Task: estimate the DFT (PBEsol) result for BaRuIrAs2 (I-4m2).
Answer: cell volume 208.7 Å³, number of atoms in the cell 10 and volume per atom 20.87 Å³

Task: estimate the DFT (r2SCAN) result for KGd(CO3)2 (C2/c).
Answer: unit-cell volume (40 atoms) 534.0 Å³

Task: estimate the DFT (PBE) result for BaSnF4 (P4/nmm).
Answer: volume of the conventional unit cell 230.2 Å³ and number of formula units Z 2

Q: What does DFT (r2SCAN) give for BaCoN (Cmcm)?
A: The unit cell volume is 493.2 Å³ and the number of formula units Z is 8.

Task: estimate the hybrid DFT (HSE06) result for calcium pyroantimonate (Imma).
Answer: volume of the conventional unit cell 560.8 Å³, number of atoms in the cell 44 and volume per atom 12.74 Å³

Task: estimate the revTPSS result for Ho3Co4Ga4 (I-43m).
Answer: unit cell volume 367.0 Å³ and number of atoms in the cell 22

Q: What does SevenNet-0+D3(BJ) (machine-learned potential) give for Cu2MnTiS4 (Fmm2)?
A: The volume of the unit cell is 587.6 Å³ and the number of atoms in the cell is 32.

Task: estimate the r2SCAN+rVV10 result for AgMnTe2 (Fd-3m).
Answer: volume of the conventional unit cell (Z = 16) 1544 Å³ and volume per atom 24.13 Å³

Task: estimate the MS2 result for NaCl-type neodymium(III) nitride.
Answer: unit cell volume 134.1 Å³ and number of formula units Z 4

Q: What does DFT (r2SCAN) give for Sr3Sc(BO3)3 (R-3)?
A: The unit cell volume (hexagonal axes, Z = 6) is 1169 Å³ and the volume per atom is 12.18 Å³.

Q: What does DFT-LDA give for Ni2SbTe (P-6m2)?
A: The volume of the conventional unit cell is 67.28 Å³ and the number of atoms in the cell is 4.

Task: estimate the rigid-ion Morse (force field) result for zinc orthosilicate (I-42d).
Answer: conventional cell volume 317.2 Å³ and number of formula units Z 4

Task: estimate the DFT (PBEsol) result for distrontium stannate (Cmce).
Answer: volume of the conventional unit cell (28 atoms) 413.2 Å³ and volume per atom 14.76 Å³

Task: estimate the r2SCAN+D3(BJ)-ATM result for CuAl3As2Se2 (P-4m2).
Answer: cell volume (Z = 1) 175.9 Å³

Q: What does r2SCAN+rVV10 give for BaSrNiGe (R3m)?
A: The unit cell volume (hexagonal axes, 12 atoms) is 396.8 Å³.

Task: estimate the DFT (r2SCAN) result for Pb2OPo (P4/nmm).
Answer: cell volume V (Z = 2) 224.7 Å³

Task: estimate the DFT-LDA result for Al2PAs (R3m).
Answer: cell volume (hexagonal axes) 254.4 Å³, number of atoms in the cell 12 and volume per atom 21.20 Å³

Task: estimate the DFT (PBEsol) result for PdPtNi4B2 (Amm2).
Answer: unit-cell volume 163.5 Å³, number of atoms in the cell 16 and volume per atom 10.22 Å³

Task: estimate the optB86b-vdW result for Mg2OCl2 (R-3m).
Answer: cell volume V (hexagonal axes, Z = 3) 242.9 Å³

Q: What does DFT (PBEsol) give for NaK2I3 (P-3m1)?
A: The volume of the unit cell (6 atoms) is 236.3 Å³ and the volume per atom is 39.38 Å³.

Q: What does vdW-DF-cx give for MgIn2 (I4/mmm)?
A: The volume of the unit cell is 144.7 Å³ and the number of atoms in the cell is 6.

Task: estimate the DFT (PBEsol) result for bismuth orthotantalate (I41/a).
Answer: unit cell volume (Z = 4) 316.1 Å³

Q: What does PET-OMat-S (machine-learned potential) give for O3-type sodium thiochromite?
A: The volume of the conventional unit cell (hexagonal axes) is 217.0 Å³ and the number of formula units Z is 3.

Q: What does PET-OMat-S (machine-learned potential) give for Pb4ZnSe3Te2 (R-3m)?
A: The unit cell volume (hexagonal axes, Z = 3) is 890.8 Å³.

Q: What does DFT (PBEsol) give for Al2GaP3 (Imm2)?
A: The cell volume V (Z = 2) is 244.2 Å³ and the volume per atom is 20.35 Å³.

Task: estimate the DFT (r2SCAN) result for AgBi2PtO6 (R3).
Answer: volume of the conventional unit cell (hexagonal axes) 432.0 Å³ and number of atoms in the cell 30

Q: What does r2SCAN+U give for Rb3CoO3 (P63/m)?
A: The cell volume V is 321.6 Å³ and the number of atoms in the cell is 14.

Q: What does DFT (r2SCAN) give for WGa (Cmcm)?
A: The volume of the unit cell is 121.0 Å³, the number of atoms in the cell is 8 and the volume per atom is 15.13 Å³.

Q: What does r2SCAN+rVV10 give for WMoS2Te2 (Pm)?
A: The unit-cell volume is 264.5 Å³, the number of formula units Z is 2 and the volume per atom is 22.04 Å³.

Task: estimate the r2SCAN+U result for BaSrInWO6 (C2/c).
Answer: unit-cell volume (Z = 4) 552.4 Å³

Task: estimate the DFT (r2SCAN) result for Mo4RhB4 (C2/m).
Answer: unit cell volume (36 atoms) 387.0 Å³

Task: estimate the DFT-LDA result for TaVO5 (Pm).
Answer: unit-cell volume (7 atoms) 83.11 Å³